Simulation summary

Task: estimate the r2SCAN result for silver copper oxide (AgCu2O4) (#88).
Answer: n(Ag 4d) per atom summed over filled states 9.3, band center ε_4d − EF of occupied Ag states -3.87 eV, n(Cu 3d) per atom summed over filled states 9.1, band center ε_3d − EF of occupied Cu states -3.79 eV, n(O 2p) per atom summed over filled states 4.9 and band center ε_2p − EF of occupied O states -4.00 eV

Task: estimate the r2SCAN result for ScTiSb (P4/nmm).
Answer: density 5.66 g/cm3, ΔE vs. competing phases -17 meV atom⁻¹, crystal binding energy relative to isolated atoms 4.57 eV/atom and total DOS at the Fermi energy 0.73 per eV per atom

Q: What does r²SCAN+rVV10 give for monoclinic AlGa3N4(010) [wurtzite (11-20)] covered by tetragonal Cr5B3(001) (remark: this method failed a lab check: work of separation)?
A: The work of separation per unit area is 3.98 J/m^2.

Task: estimate the r2SCAN result for intermetallic LaMg11In (#12).
Answer: magnitude of e²qQ/h at the In site 71.5 MHz and position of the highest-frequency peak in the indium NQR spectrum 11.2 MHz

Task: estimate the PBEsol result for Sr2ZrPt3Sb4 (P-4m2) (-1.2% biaxial strain in the (001) plane).
Answer: cell volume per atom 23.6 Å3/atom

Task: estimate the r2SCAN result for intermetallic Sc2ZrGa9 (#123).
Answer: ωp 6.24 eV, rms band velocity at the Fermi level 8.51 ×10⁵ m/s, resistivity–mean free path product (ρλ) 11.7 ×10⁻¹⁶ Ω m², minimum plasma frequency 6.19 eV, highest plasma frequency ωp in any direction 6.26 eV and product of bulk resistivity and mean free path (ρ0λ) along the optimal axis 11.5 ×10⁻¹⁶ Ω m²

Task: estimate the r2SCAN result for intermetallic Y12ScIn3 (#123).
Answer: electronic density of states at the Fermi level N(EF) 0.83 per eV per atom

Task: estimate the r2SCAN result for intermetallic Ni5Pd5Pt2 (#12).
Answer: calculated Eg (with SOC) 0.00 eV

Task: estimate the r2SCAN result for lanthanum gallium lead germanide (La4Ga2Pb3Ge3) (#5).
Answer: wavenumber of the lowest-lying optical phonon at the Brillouin zone centre (negative if imaginary) -28.68 cm⁻¹

Task: estimate the r2SCAN result for the (100) facet of AlZn2O2N (#36) (ZnO-terminated, with AlN beneath, from the bulk band edges).
Answer: surface IP 5.91 eV

Task: estimate the PBEsol result for BiTl2YSeS3 (#6).
Answer: polycrystalline P-wave velocity 3.420 km s⁻¹, speed of sound (shear waves, polycrystal) 1.911 km s⁻¹ and Debye temperature from elastic wave velocities 212.8 K

Task: estimate the r2SCAN result for Zr5Ge3Si (#193).
Answer: bulk modulus K 131 GPa

Q: What does r²SCAN+rVV10 give for IrLa4PSe2 (#10)?
A: The ε′(633 nm) is 9.8 and the ε″(633 nm) is 2.9.

Q: What does r²SCAN+rVV10 give for Ba2IrPtN (P4/mmm)?
A: The DOS at the Fermi level (SOC included) is 0.22 per eV per atom.

Task: estimate the r2SCAN result for calcium holmium tantalum oxide (Ca2HoTaO6) (#14).
Answer: cell volume per atom 13.0 Å3/atom

Task: estimate the r2SCAN result for sodium ruthenium oxide (Na3RuO5) (#152).
Answer: energy above hull (E_hull) 20 meV atom⁻¹, crystal binding energy relative to isolated atoms 4.04 eV/atom and density 3.58 g/cm3